Rb3Hg2Cl5F2 (space group I4/mmm) by r2SCAN+rVV10 -> closest Hg–F contact distance 2.20 angstrom, closest Rb–F contact distance 2.61 angstrom, closest Hg–Cl contact distance 2.63 angstrom, closest Rb–Cl contact distance 3.34 angstrom
NpOSe (space group No. 129), +0.8% uniaxial strain along [100] by HSE06 hybrid DFT (remark: doubtful: the cells may be in different spin or electronic states, so their differences needn't come from the stated change) -> magnetic moment per atom 1.00 μB/atom
strontium rhodium plutonium oxide (SrRhPuO₆) (space group No. 163) by r2SCAN meta-GGA -> energy above hull (E_hull) 84 meV/atom, cohesive energy Ec 5.31 eV atom⁻¹, mass density 6.69 g/cm³, ΔHf (incl. SOC) -2.316 eV atom⁻¹
yttrium cobalt fluoride (Y₂CoF₈) (space group No. 12), (111) surface plane, terminated by 2 F, with F beneath by r2SCAN+U -> calculated electronic band gap of the surface 3.70 eV
manganese iron ruthenium germanide (MnFeRuGe) (space group No. 216) by r2SCAN meta-GGA -> closest Fe–Ge contact distance 2.55 angstrom, closest Mn–Fe contact distance 2.55 angstrom, closest Mn–Ru contact distance 2.55 angstrom
FeB2 (space group P6/mmm) by r2SCAN meta-GGA -> max. atomic moment 1.84 Bohr magnetons, magnetisation μ0M 0.99 T
SrS₂(112) [I4/mcm] on a LaSeF(101̄2) [P6₃/mmc] substrate by r2SCAN+rVV10 -> work per unit area to separate the interface into two free surfaces 1.24 J/m2, minimum distance across the interface d_min 2.68 angstrom, dipole potential step across the interface 0.53 eV
scandium molybdenum nitride (ScMoN₃) (space group No. 40) by PET-OMat-S (machine-learned potential) -> softest optical mode frequency at q = 0 (negative if unstable) 97.33 cm⁻¹
CsBrI₂ (space group No. 166) by TPSS -> average electron effective mass 1.01 m_0
Na₃Cu₂SbO₆ (space group No. 12) by HSE06 hybrid DFT -> max. abs. magnetic moment per Cu atom (within atomic spheres) 0.74 Bohr magnetons, max. abs. magnetic moment per O atom (within atomic spheres) 0.13 Bohr magnetons
Ba₆Te₅S (space group No. 12) by r2SCAN + SOC -> magnitude of the valence-band spin splitting 0.00 meV, valence-band spin-splitting coefficient α 0.00 eV Å, SOC-induced conduction-band spin splitting 0.00 meV, CB spin-splitting coefficient α 0.00 eV Å
Ca₃TeO₆ (space group No. 14) by r2SCAN meta-GGA -> single-crystal elastic constant C11 213 GPa, single-crystal elastic constant C12 94.7 GPa, single-crystal elastic constant C13 71.0 GPa, single-crystal elastic constant C22 238 GPa, single-crystal elastic constant C23 69.2 GPa, single-crystal elastic constant C33 214 GPa
orthorhombic Dy₂TiO₅, at 600 K by r2SCAN meta-GGA -> cutoff frequency for 50% of the phonon heat transport 53 cm⁻¹, cutoff frequency for 90% of the phonon heat transport 194 cm⁻¹
cesium niobium chloride (Cs₃NbCl₇) (space group No. 127) by r2SCAN+rVV10 shifted to the HSE06 gap -> long-wavelength refractive index 1.76, ε∞ 3.09, n at 589 nm 1.80, long-wavelength birefringence 0.017, birefringence at 589 nm 0.018, energy at which direct absorption first reaches 1 per micrometre 3.54 eV
La8Ru2Ir3 (space group C2/m) by r2SCAN meta-GGA -> lanthanum 5d occupation number per atom 2.1, DOS-weighted average of E − EF over occupied La 5d states -2.10 eV, lanthanum 4f occupation number per atom 0.2, DOS-weighted average of E − EF over occupied La 4f states -1.88 eV, ruthenium 4d occupation number per atom 7.5, DOS-weighted average of E − EF over occupied Ru 4d states -1.77 eV
Ba₂SrMg₉ intermetallic (space group No. 166) by r2SCAN meta-GGA -> reflectance dip wavelength 510 nm, R at the reflectance dip 64 %
Ca₂La₆CoRu intermetallic (space group No. 225) by r2SCAN meta-GGA -> mass density 5.05 g/cm³
CaMg6MnO8 (space group P4/mmm) by r2SCAN+U -> max. atomic moment 4.11 Bohr magnetons, magnetisation μ0M 0.00 T, ferromagnetic stabilization energy relative to the lowest competing magnetic order -52 meV per magnetic atom
WSeTe (space group P-6m2) by HSE06+D3(BJ) (remark: doubtful: it includes the strain energy of another functional's geometry) -> total energy minus that of the C2/m configuration in which 65% of pairs are unlike 13.74 meV/atom
LiNO₃ (space group No. 167) by r2SCAN meta-GGA -> square root of the c-axis mean-square displacement (MSD) of Li at 298 K 0.146 angstrom, rms displacement of Li perpendicular to c at 298 K 0.127 angstrom, square root of the c-axis mean-square displacement (MSD) of N at 298 K 0.096 angstrom, rms displacement of N perpendicular to c at 298 K 0.090 angstrom, square root of the c-axis mean-square displacement (MSD) of O at 298 K 0.126 angstrom, rms displacement of O perpendicular to c at 298 K 0.101 angstrom
SrNb2O6 (space group P21/c), Li on Sr's site, in the growth that favours it most by r2SCAN with HSE06 band edges -> defect formation energy E^f for a mid-gap Fermi level 1.20 eV
BaIr intermetallic (space group No. 194), (112̄0) surface plane, 10.9 Å film by DFT (PBEsol) -> surface formation energy 0.76 J/m2
T2-MgAl₂C₂ by r2SCAN meta-GGA -> average energy of the polar longitudinal-optic modes 73 meV
strontium beryllium protactinium nitride (SrBePaN₃) (space group No. 11) by r2SCAN meta-GGA -> energy above hull (E_hull) 46 meV/atom, cohesive energy Ec 5.89 eV atom⁻¹, mass density 6.90 g/cm³, ΔHf (incl. SOC) -1.514 eV atom⁻¹